Calculated properties

Q: What does r2SCAN meta-GGA give for the Cu-Al compound Cu3Al (Pmmn)?
A: The phonon contribution to the entropy (T = 50 K) is 7.2 J/(mol K), the phonon contribution to the entropy (T = 100 K) is 33.6 J/(mol K), the phonon contribution to the entropy (T = 200 K) is 83.2 J/(mol K), the phonon contribution to the entropy (T = 298 K) is 118.8 J/(mol K), the phonon contribution to the entropy (T = 600 K) is 185.6 J/(mol K) and the phonon contribution to the entropy (T = 1000 K) is 236.0 J/(mol K).

Task: estimate the r2SCAN meta-GGA result for Sr2Cu(PO4)2 (C2/m).
Answer: phonon contribution to the entropy (T = 50 K) 20 J/(mol K), phonon contribution to the entropy (T = 100 K) 72 J/(mol K), phonon contribution to the entropy (T = 200 K) 170 J/(mol K), phonon contribution to the entropy (T = 298 K) 252 J/(mol K), phonon contribution to the entropy (T = 600 K) 432 J/(mol K) and phonon contribution to the entropy (T = 1000 K) 584 J/(mol K)

Task: estimate the r2SCAN meta-GGA result for Zn2GaCr3Se8 (zinc gallium chromium selenide) (R-3m).
Answer: phonon contribution to the entropy (T = 50 K) 42 J/(mol K), phonon contribution to the entropy (T = 100 K) 148 J/(mol K), phonon contribution to the entropy (T = 200 K) 333 J/(mol K), phonon contribution to the entropy (T = 298 K) 459 J/(mol K), phonon contribution to the entropy (T = 600 K) 696 J/(mol K) and phonon contribution to the entropy (T = 1000 K) 872 J/(mol K)

Q: What does r2SCAN meta-GGA give for RbMg(CO3)F (P-62m)?
A: The phonon contribution to the entropy (T = 50 K) is 18.9 J/(mol K), the phonon contribution to the entropy (T = 100 K) is 54.6 J/(mol K), the phonon contribution to the entropy (T = 200 K) is 114.8 J/(mol K), the phonon contribution to the entropy (T = 298 K) is 160.3 J/(mol K), the phonon contribution to the entropy (T = 600 K) is 256.2 J/(mol K) and the phonon contribution to the entropy (T = 1000 K) is 337.4 J/(mol K).

Task: estimate the r2SCAN meta-GGA result for CaZrV2O8 (I-4m2).
Answer: phonon contribution to the entropy (T = 50 K) 10 J/(mol K), phonon contribution to the entropy (T = 100 K) 49 J/(mol K), phonon contribution to the entropy (T = 200 K) 142 J/(mol K), phonon contribution to the entropy (T = 298 K) 221 J/(mol K), phonon contribution to the entropy (T = 600 K) 394 J/(mol K) and phonon contribution to the entropy (T = 1000 K) 538 J/(mol K)

Q: What does r2SCAN+U give for Bi2NiPtO6 (bismuth nickel platinum oxide) (R3)?
A: The phonon contribution to the entropy (T = 50 K) is 24 J/(mol K), the phonon contribution to the entropy (T = 100 K) is 70 J/(mol K), the phonon contribution to the entropy (T = 200 K) is 161 J/(mol K), the phonon contribution to the entropy (T = 298 K) is 236 J/(mol K), the phonon contribution to the entropy (T = 600 K) is 391 J/(mol K) and the phonon contribution to the entropy (T = 1000 K) is 514 J/(mol K).

Task: estimate the r2SCAN meta-GGA result for HgAsO3 (P-31m).
Answer: phonon contribution to the entropy (T = 50 K) 21.0 J/(mol K), phonon contribution to the entropy (T = 100 K) 43.0 J/(mol K), phonon contribution to the entropy (T = 200 K) 81.5 J/(mol K), phonon contribution to the entropy (T = 298 K) 114.0 J/(mol K), phonon contribution to the entropy (T = 600 K) 187.0 J/(mol K) and phonon contribution to the entropy (T = 1000 K) 247.0 J/(mol K)

Q: What does r2SCAN+rVV10 give for Cs2Te2 (cesium telluride) (Pbam)?
A: The phonon contribution to the entropy (T = 50 K) is 60.0 J/(mol K), the phonon contribution to the entropy (T = 100 K) is 117.6 J/(mol K), the phonon contribution to the entropy (T = 200 K) is 183.2 J/(mol K), the phonon contribution to the entropy (T = 298 K) is 222.4 J/(mol K), the phonon contribution to the entropy (T = 600 K) is 291.6 J/(mol K) and the phonon contribution to the entropy (T = 1000 K) is 342.4 J/(mol K).

Q: What does r2SCAN meta-GGA give for Li2(BF4)F (I41/amd)?
A: The phonon contribution to the entropy (T = 50 K) is 13.6 J/(mol K), the phonon contribution to the entropy (T = 100 K) is 44.0 J/(mol K), the phonon contribution to the entropy (T = 200 K) is 106.4 J/(mol K), the phonon contribution to the entropy (T = 298 K) is 158.4 J/(mol K), the phonon contribution to the entropy (T = 600 K) is 272.0 J/(mol K) and the phonon contribution to the entropy (T = 1000 K) is 367.2 J/(mol K).

Q: What does r2SCAN+U give for LiVO(PO4) (Pnma)?
A: The phonon contribution to the entropy (T = 50 K) is 4.0 J/(mol K), the phonon contribution to the entropy (T = 100 K) is 22.4 J/(mol K), the phonon contribution to the entropy (T = 200 K) is 72.0 J/(mol K), the phonon contribution to the entropy (T = 298 K) is 119.2 J/(mol K), the phonon contribution to the entropy (T = 600 K) is 227.2 J/(mol K) and the phonon contribution to the entropy (T = 1000 K) is 320.8 J/(mol K).

Task: estimate the r2SCAN+rVV10 result for CsRbTeSe (P3m1).
Answer: phonon contribution to the entropy (T = 50 K) 58.4 J/(mol K), phonon contribution to the entropy (T = 100 K) 114.0 J/(mol K), phonon contribution to the entropy (T = 200 K) 178.4 J/(mol K), phonon contribution to the entropy (T = 298 K) 217.6 J/(mol K), phonon contribution to the entropy (T = 600 K) 286.8 J/(mol K) and phonon contribution to the entropy (T = 1000 K) 337.6 J/(mol K)

Task: estimate the r2SCAN meta-GGA result for the La-Ni compound La7Ni3 (P63mc).
Answer: phonon contribution to the entropy (T = 50 K) 116 J/(mol K), phonon contribution to the entropy (T = 100 K) 253 J/(mol K), phonon contribution to the entropy (T = 200 K) 415 J/(mol K), phonon contribution to the entropy (T = 298 K) 512 J/(mol K), phonon contribution to the entropy (T = 600 K) 685 J/(mol K) and phonon contribution to the entropy (T = 1000 K) 812 J/(mol K)

Q: What does r2SCAN+rVV10 give for scandium sesquisulfide (Sc2S3) (P-3m1)?
A: The phonon contribution to the entropy (T = 50 K) is 8.0 J/(mol K), the phonon contribution to the entropy (T = 100 K) is 34.0 J/(mol K), the phonon contribution to the entropy (T = 200 K) is 88.5 J/(mol K), the phonon contribution to the entropy (T = 298 K) is 130.5 J/(mol K), the phonon contribution to the entropy (T = 600 K) is 212.5 J/(mol K) and the phonon contribution to the entropy (T = 1000 K) is 275.0 J/(mol K).
Measurements on Sc2S3 (Fddd) find a standard entropy of 29.5 cal/(mol K) (298 K).

Q: What does r2SCAN+U give for nickel(II) arsenate (Ni3(AsO4)2) (Cmce)?
A: The phonon contribution to the entropy (T = 50 K) is 8 J/(mol K), the phonon contribution to the entropy (T = 100 K) is 43 J/(mol K), the phonon contribution to the entropy (T = 200 K) is 135 J/(mol K), the phonon contribution to the entropy (T = 298 K) is 220 J/(mol K), the phonon contribution to the entropy (T = 600 K) is 408 J/(mol K) and the phonon contribution to the entropy (T = 1000 K) is 564 J/(mol K).

Task: estimate the r2SCAN+U result for NiMn2Ti3(PO4)6 (R3).
Answer: phonon contribution to the entropy (T = 50 K) 32 J/(mol K), phonon contribution to the entropy (T = 100 K) 137 J/(mol K), phonon contribution to the entropy (T = 200 K) 374 J/(mol K), phonon contribution to the entropy (T = 298 K) 583 J/(mol K), phonon contribution to the entropy (T = 600 K) 1066 J/(mol K) and phonon contribution to the entropy (T = 1000 K) 1483 J/(mol K)

Q: What does r2SCAN meta-GGA give for AgZn2AlS4 (silver zinc aluminum sulfide) (I-42m)?
A: The phonon contribution to the entropy (T = 50 K) is 31.2 J/(mol K), the phonon contribution to the entropy (T = 100 K) is 82.4 J/(mol K), the phonon contribution to the entropy (T = 200 K) is 172.8 J/(mol K), the phonon contribution to the entropy (T = 298 K) is 240.0 J/(mol K), the phonon contribution to the entropy (T = 600 K) is 371.2 J/(mol K) and the phonon contribution to the entropy (T = 1000 K) is 471.2 J/(mol K).

Q: What does r2SCAN meta-GGA give for Hf6Co16Si7 (Fm-3m)?
A: The phonon contribution to the entropy (T = 50 K) is 38 J/(mol K), the phonon contribution to the entropy (T = 100 K) is 180 J/(mol K), the phonon contribution to the entropy (T = 200 K) is 496 J/(mol K), the phonon contribution to the entropy (T = 298 K) is 737 J/(mol K), the phonon contribution to the entropy (T = 600 K) is 1209 J/(mol K) and the phonon contribution to the entropy (T = 1000 K) is 1572 J/(mol K).

Q: What does r2SCAN meta-GGA give for Ga2SiF6 (Pnnm)?
A: The phonon contribution to the entropy (T = 50 K) is 47.7 J/(mol K), the phonon contribution to the entropy (T = 100 K) is 104.4 J/(mol K), the phonon contribution to the entropy (T = 200 K) is 190.8 J/(mol K), the phonon contribution to the entropy (T = 298 K) is 257.4 J/(mol K), the phonon contribution to the entropy (T = 600 K) is 396.0 J/(mol K) and the phonon contribution to the entropy (T = 1000 K) is 505.8 J/(mol K).

Q: What does r2SCAN meta-GGA give for Ga2Al2Sb2O9 (Pbam)?
A: The phonon contribution to the entropy (T = 50 K) is 16 J/(mol K), the phonon contribution to the entropy (T = 100 K) is 63 J/(mol K), the phonon contribution to the entropy (T = 200 K) is 170 J/(mol K), the phonon contribution to the entropy (T = 298 K) is 266 J/(mol K), the phonon contribution to the entropy (T = 600 K) is 483 J/(mol K) and the phonon contribution to the entropy (T = 1000 K) is 663 J/(mol K).

Q: What does r2SCAN meta-GGA give for NaSr3PdO6 (sodium strontium palladium oxide) (R-3c)?
A: The phonon contribution to the entropy (T = 50 K) is 15 J/(mol K), the phonon contribution to the entropy (T = 100 K) is 64 J/(mol K), the phonon contribution to the entropy (T = 200 K) is 169 J/(mol K), the phonon contribution to the entropy (T = 298 K) is 254 J/(mol K), the phonon contribution to the entropy (T = 600 K) is 428 J/(mol K) and the phonon contribution to the entropy (T = 1000 K) is 564 J/(mol K).

Task: estimate the r2SCAN+U result for MnGe2O6 (P42/mnm).
Answer: phonon contribution to the entropy (T = 50 K) 2.7 J/(mol K), phonon contribution to the entropy (T = 100 K) 17.1 J/(mol K), phonon contribution to the entropy (T = 200 K) 67.5 J/(mol K), phonon contribution to the entropy (T = 298 K) 119.7 J/(mol K), phonon contribution to the entropy (T = 600 K) 245.7 J/(mol K) and phonon contribution to the entropy (T = 1000 K) 352.8 J/(mol K)

Q: What does r2SCAN+rVV10 give for C7H7CoNO6 (C2/c)?
A: The phonon contribution to the entropy (T = 50 K) is 22 J/(mol K), the phonon contribution to the entropy (T = 100 K) is 70 J/(mol K), the phonon contribution to the entropy (T = 200 K) is 169 J/(mol K), the phonon contribution to the entropy (T = 298 K) is 253 J/(mol K), the phonon contribution to the entropy (T = 600 K) is 469 J/(mol K) and the phonon contribution to the entropy (T = 1000 K) is 678 J/(mol K).

Task: estimate the r2SCAN+rVV10 result for Cd2ZnSe3 (cadmium zinc selenide) (Imm2).
Answer: phonon contribution to the entropy (T = 50 K) 43.8 J/(mol K), phonon contribution to the entropy (T = 100 K) 102.0 J/(mol K), phonon contribution to the entropy (T = 200 K) 188.4 J/(mol K), phonon contribution to the entropy (T = 298 K) 244.2 J/(mol K), phonon contribution to the entropy (T = 600 K) 346.8 J/(mol K) and phonon contribution to the entropy (T = 1000 K) 422.4 J/(mol K)

Q: What does r2SCAN+U give for SrFeP2O7 (P21/c)?
A: The phonon contribution to the entropy (T = 50 K) is 13 J/(mol K), the phonon contribution to the entropy (T = 100 K) is 52 J/(mol K), the phonon contribution to the entropy (T = 200 K) is 131 J/(mol K), the phonon contribution to the entropy (T = 298 K) is 196 J/(mol K), the phonon contribution to the entropy (T = 600 K) is 345 J/(mol K) and the phonon contribution to the entropy (T = 1000 K) is 473 J/(mol K).